Calculated properties

| Formula | Symmetry | Functional | Result |
|---|---|---|---|
| chalcopyrite TlCuSe2 | - | DFT-r2SCAN | centroid of the occupied Se 4p PDOS (EF = 0) -3.46 eV |
| La2Yb2Te5 | C2/m, monoclinic | DFT-r2SCAN | ρ_calc 6.32 g/cm^3; energy relative to competing phases 30 meV/atom; atomisation energy per atom 4.41 eV per atom; N(EF) 0.35 per eV per atom |